## AlScZn (space group P63/mmc)
DFT-r2SCAN results
quadrupole coupling size (Zn): 12.9 MHz
highest NQR line (Zn): 3.87 MHz
field gradient Vzz (Al): 2.76 ×10²¹ V/m²
field gradient's asymmetry (Al): 0.00
quadrupole coupling size (Al): 9.77 MHz
highest NQR line (Al): 2.93 MHz